DFT results

SevenNet-l3i5 (machine-learned potential) gives CsCO3 in R-3c a lowest zone-center optical phonon frequency (negative if imaginary) of 13.15 cm^-1. PBEsol gives the strontium lead selenide Sr4PbSe5 in I4/m a lowest zone-center optical phonon frequency (negative if imaginary) of 45.52 cm^-1. PBEsol predicts that intermetallic TiAuZnAl in Pmmm (same cell size and shape as TiAuZnGa) has a lowest zone-center optical phonon frequency (negative if imaginary) of 94.65 cm^-1. PBEsol gives the calcium thallium iodide CaTl2I4 in C2/m (-3.6% [010] uniaxial strain) a lowest zone-center optical phonon frequency (negative if imaginary) of 22.73 cm^-1, a mean high-frequency relative permittivity of 4.844 and a zero-frequency electronic refractive index (directional average) of 2.201. HSEsol predicts that ZrCoSi2 in R-3m has a lowest zone-center optical phonon frequency (negative if imaginary) of 198.3 cm^-1. MACE-MPA-0 (machine-learned potential) predicts that the lead strontium tantalum sulfide Pb3SrTa2S9 in P-3m1 has a lowest zone-center optical phonon frequency (negative if imaginary) of -121.7 cm^-1. SevenNet-l3i5 (machine-learned potential) predicts that the barium zinc copper oxide Ba4ZnCuO6 in C2/m has a lowest zone-center optical phonon frequency (negative if imaginary) of 74.64 cm^-1. HSE06 predicts that intermetallic YAu2Tl in Fm-3m has a lowest zone-center optical phonon frequency (negative if imaginary) of 66.84 cm^-1. PBEsol predicts that the scandium indium nitride Sc2InN in P6_3/mmc has a lowest zone-center optical phonon frequency (negative if imaginary) of 63.04 cm^-1, an e-ph resistivity at 300 K (I ∥ ab) of 13.02 μΩ cm, a phonon-limited resistivity along the c axis at 300 K of 80.67 μΩ cm, an electron-phonon coupling strength λ of 0.297 and an electronic mean free path ℓ at 300 K of 7.498 nm. PBEsol gives ZrMo2O8 in Pmn21 (+0.8% biaxial strain in the (001) plane) a lowest zone-center optical phonon frequency (negative if imaginary) of 32.99 cm^-1, a mean high-frequency relative permittivity of 3.726 and a zero-frequency electronic refractive index (directional average) of 1.930. r2SCAN predicts that ordered Ga0.5In0.5As0.5Sb0.5 in P3m1 (+0.75% isotropic strain within the (11-20) plane) has a lowest zone-center optical phonon frequency (negative if imaginary) of 27.63 cm^-1. PBEsol predicts that the barium strontium magnesium arsenide BaSrMgAs2 in Cmc2_1 (under 0.5 GPa pressure) has a lowest zone-center optical phonon frequency (negative if imaginary) of 63.98 cm^-1. r2SCAN gives ZrTl2Cl4IBr in Cm (+3% isotropic strain within the (001) plane) a lowest zone-center optical phonon frequency (negative if imaginary) of 11.07 cm^-1, a mean high-frequency relative permittivity of 3.850 and a zero-frequency electronic refractive index (directional average) of 1.962. r2SCAN gives the strontium palladium tin silicide SrPdSn2Si in I4mm a lowest zone-center optical phonon frequency (negative if imaginary) of 90.25 cm^-1. HSE06 gives InVPF6 in P3 a lowest zone-center optical phonon frequency (negative if imaginary) of 65.76 cm^-1. r2SCAN gives AuRbKBr3Cl in Pm a lowest zone-center optical phonon frequency (negative if imaginary) of 50.52 cm^-1.